First-principles data

Q: What does rev-vdW-DF2 give for orthorhombic Mo₂NbSe₈Ti (Pmm2)?
A: The unit cell volume (12 atoms) is 252.3 Å³.